HSE06 with spin–orbit coupling run on Ca5Ga2As6 in Pbam, electrons finished: maximum PF/τ at 300 K = 7.7 ×10¹⁰ W/(m K² s), maximum PF/τ at 600 K = 17 ×10¹⁰ W/(m K² s), maximum PF/τ at 900 K = 25 ×10¹⁰ W/(m K² s)
r²SCAN with spin–orbit coupling run on BaGe₂P₂ in P4₂mc, tetragonal, p-type conduction (remark: The undoped crystal's own electrons and holes change the coefficient by 10 μV/K or more up to 10¹⁸ per cm³ at 900 K, and the second set's often at heavier doping and lower temperature too. Those values hang on the gap, and on giving electrons and holes the same relaxation time. r2SCAN usually makes a gap too narrow. HSE06 gives these bands a gap of 1.25 eV) finished: maximum PF/τ at 300 K = 3.9 ×10¹⁰ W/(m K² s), maximum PF/τ at 600 K = 9.4 ×10¹⁰ W/(m K² s), maximum PF/τ at 900 K = 16 ×10¹⁰ W/(m K² s)
r²SCAN with spin–orbit coupling run on CaHI in P4/nmm, electrons finished: maximum PF/τ at 300 K = 6.7 ×10¹⁰ W/(m K² s), maximum PF/τ at 600 K = 26 ×10¹⁰ W/(m K² s), maximum PF/τ at 900 K = 49 ×10¹⁰ W/(m K² s)
HSE06 with spin–orbit coupling run on CuPt-ordered InGaAs2 in R3m, holes finished: maximum S²σ/τ at 300 K for abs(S) ≥ 100 μV/K = 4.9 ×10¹⁰ W/(m K² s), maximum S²σ/τ at 600 K for abs(S) ≥ 100 μV/K = 20 ×10¹⁰ W/(m K² s)
r²SCAN with spin–orbit coupling run on Sr₂InAlS₅ in Cmc2₁, orthorhombic, electron transport finished: maximum PF/τ at 300 K = 8.3 ×10¹⁰ W/(m K² s), maximum PF/τ at 600 K = 23 ×10¹⁰ W/(m K² s), maximum PF/τ at 900 K = 35 ×10¹⁰ W/(m K² s)
r²SCAN with spin–orbit coupling run on Ba₃Y₂WO₉ in P3̄m1, trigonal, p-type conduction finished: maximum PF/τ at 300 K = 20 ×10¹⁰ W/(m K² s), maximum PF/τ at 600 K = 40 ×10¹⁰ W/(m K² s), maximum PF/τ at 900 K = 49 ×10¹⁰ W/(m K² s)
HSE06 with spin–orbit coupling run on Cu2HgGeTeSe3 in Cm, electrons finished: maximum S²σ/τ at 300 K for abs(S) ≥ 100 μV/K = 1.7 ×10¹⁰ W/(m K² s), maximum S²σ/τ at 600 K for abs(S) ≥ 100 μV/K = 7.2 ×10¹⁰ W/(m K² s), maximum S²σ/τ at 900 K for abs(S) ≥ 100 μV/K = 16 ×10¹⁰ W/(m K² s)
r²SCAN with spin–orbit coupling run on cesium magnesium iodide in P6₃/mmc, hexagonal, electron transport finished: maximum PF/τ at 300 K = 5.4 ×10¹⁰ W/(m K² s), maximum PF/τ at 600 K = 15 ×10¹⁰ W/(m K² s), maximum PF/τ at 900 K = 24 ×10¹⁰ W/(m K² s)
HSE06 with spin–orbit coupling run on ordered Cd₀.₅Zn₀.₅O in Pna2₁, orthorhombic, p-type conduction finished: maximum S²σ/τ at 300 K for abs(S) ≥ 100 μV/K = 12 ×10¹⁰ W/(m K² s)
r²SCAN with spin–orbit coupling run on K2SbF5 in Cmcm, electrons finished: maximum PF/τ at 300 K = 6.9 ×10¹⁰ W/(m K² s), maximum PF/τ at 600 K = 20 ×10¹⁰ W/(m K² s), maximum PF/τ at 900 K = 34 ×10¹⁰ W/(m K² s)
r²SCAN with spin–orbit coupling run on Na₆Be₈O₁₁ in P1̄, triclinic, p-type conduction finished: maximum PF/τ at 300 K = 11 ×10¹⁰ W/(m K² s), maximum PF/τ at 600 K = 12 ×10¹⁰ W/(m K² s), maximum PF/τ at 900 K = 11 ×10¹⁰ W/(m K² s)
r²SCAN with spin–orbit coupling run on LaSc₃S₆ in P2₁/m, monoclinic, p-type conduction (remark: The undoped crystal's own electrons and holes change the coefficient by 10 μV/K or more up to 10¹⁸ per cm³ at 900 K, and the second set's often at heavier doping and lower temperature too. Those values hang on the gap, and on giving electrons and holes the same relaxation time. r2SCAN usually makes a gap too narrow. HSE06 gives these bands a gap of 1.45 eV) finished: maximum PF/τ at 300 K = 3.9 ×10¹⁰ W/(m K² s), maximum PF/τ at 600 K = 8.9 ×10¹⁰ W/(m K² s), maximum PF/τ at 900 K = 12 ×10¹⁰ W/(m K² s)
HSE06 with spin–orbit coupling run on zirconium diselenide in R3̄m, rhombohedral, p-type conduction finished: maximum PF/τ at 300 K = 7.1 ×10¹⁰ W/(m K² s), maximum PF/τ at 600 K = 20 ×10¹⁰ W/(m K² s), maximum PF/τ at 900 K = 35 ×10¹⁰ W/(m K² s)
HSE06 with spin–orbit coupling run on Hf₂N₂S in Immm, orthorhombic, p-type conduction finished: maximum PF/τ at 300 K = 7.2 ×10¹⁰ W/(m K² s), maximum PF/τ at 600 K = 17 ×10¹⁰ W/(m K² s), maximum PF/τ at 900 K = 27 ×10¹⁰ W/(m K² s)
HSE06 with spin–orbit coupling run on ScIr₃Si₇ in R3̄c, rhombohedral, electron transport finished: maximum S²σ/τ at 300 K for abs(S) ≥ 100 μV/K = 9.2 ×10¹⁰ W/(m K² s)
r²SCAN with spin–orbit coupling run on Hg2SnSiAs4 in I-4, electrons (remark: The undoped crystal's own electrons and holes change the coefficient by 10 μV/K or more up to 10¹⁸ per cm³ at 300 K, up to 10¹⁸ at 600 K and up to 10¹⁹ at 900 K, and the second set's often at heavier doping and lower temperature too. Those values hang on the gap, and on giving electrons and holes the same relaxation time. r2SCAN usually makes a gap too narrow) finished: maximum PF/τ at 300 K = 0.64 ×10¹⁰ W/(m K² s), maximum PF/τ at 600 K = 2.1 ×10¹⁰ W/(m K² s), maximum PF/τ at 900 K = 7.6 ×10¹⁰ W/(m K² s)
r²SCAN with spin–orbit coupling run on GST124 in Pbam, orthorhombic, electron transport (remark: The undoped crystal's own electrons and holes change the coefficient by 10 μV/K or more up to 10¹⁸ per cm³ at 300 K, up to 10¹⁹ at 600 K and up to 10²⁰ at 900 K, and the second set's often at heavier doping and lower temperature too. Those values hang on the gap, and on giving electrons and holes the same relaxation time. r2SCAN usually makes a gap too narrow. HSE06 gives these bands a gap of 0.38 eV) finished: maximum S²σ/τ at 300 K for abs(S) ≥ 100 μV/K = 6.7 ×10¹⁰ W/(m K² s), maximum S²σ/τ at 600 K for abs(S) ≥ 100 μV/K = 24 ×10¹⁰ W/(m K² s)
r²SCAN with spin–orbit coupling run on neodymium aluminate perovskite in R3̄c, rhombohedral, electron transport finished: maximum PF/τ at 300 K = 8.5 ×10¹⁰ W/(m K² s), maximum PF/τ at 600 K = 23 ×10¹⁰ W/(m K² s), maximum PF/τ at 900 K = 40 ×10¹⁰ W/(m K² s)
HSE06 with spin–orbit coupling run on LiSbS₂ in C2/c, monoclinic, p-type conduction finished: maximum S²σ/τ at 900 K for abs(S) ≥ 100 μV/K = 14 ×10¹⁰ W/(m K² s)
HSE06 with spin–orbit coupling run on IrSiTe in P2₁/c, monoclinic, p-type conduction finished: maximum PF/τ at 300 K = 25 ×10¹⁰ W/(m K² s), maximum PF/τ at 600 K = 62 ×10¹⁰ W/(m K² s), maximum PF/τ at 900 K = 89 ×10¹⁰ W/(m K² s)
r²SCAN with spin–orbit coupling run on Zr₃Pd₄Bi₂Sb₂ in I4̄2m, tetragonal, p-type conduction (remark: The undoped crystal's own electrons and holes change the coefficient by 10 μV/K or more up to 10¹⁸ per cm³ at 600 K and up to 10¹⁹ at 900 K, and the second set's often at heavier doping and lower temperature too. Those values, of which some even have their sign reversed, hang on the gap, and on giving electrons and holes the same relaxation time. HSE06 gives these bands a gap of 0.58 eV) finished: maximum PF/τ at 300 K = 8.8 ×10¹⁰ W/(m K² s), maximum PF/τ at 600 K = 21 ×10¹⁰ W/(m K² s), maximum PF/τ at 900 K = 32 ×10¹⁰ W/(m K² s)
r²SCAN with spin–orbit coupling run on magnesium thioaluminate in R3̄m, rhombohedral, electron transport finished: maximum PF/τ at 300 K = 26 ×10¹⁰ W/(m K² s), maximum PF/τ at 600 K = 67 ×10¹⁰ W/(m K² s), maximum PF/τ at 900 K = 110 ×10¹⁰ W/(m K² s)
HSE06 with spin–orbit coupling run on Ba₂Hf₃O₈ in C2/m, monoclinic, electron transport finished: maximum S²σ/τ at 300 K for abs(S) ≥ 100 μV/K = 7.3 ×10¹⁰ W/(m K² s)
r²SCAN with spin–orbit coupling run on diplatinum silicide in P6̄2m, hexagonal, p-type conduction (remark: The undoped crystal's own electrons and holes change the coefficient by 10 μV/K or more up to 10²¹ per cm³ at 300 K, up to 10²¹ at 600 K and up to 10²¹ at 900 K, and the second set's often at heavier doping and lower temperature too. Those values hang on the overlap, and on giving electrons and holes the same relaxation time. HSE06 gives these bands no gap) finished: maximum PF/τ at 300 K = 1.4 ×10¹⁰ W/(m K² s), maximum PF/τ at 600 K = 5.4 ×10¹⁰ W/(m K² s), maximum PF/τ at 900 K = 9.8 ×10¹⁰ W/(m K² s)